Crystal, Space group, Theory, Unit cell volume [Å³], Number of formula units Z
Li2InAlSe4, I-4, r2SCAN meta-GGA, 395.6, 2